When B2 MgAu (Pm-3m) is calculated with PBE, the cell volume V (2 atoms) is 36.04 Å³. We ran PBEsol on Hg2 S2 Se1 Te3 Zn4 (No. 8) and found that its cell volume V is 625.6 Å³ and its number of formula units Z is 2.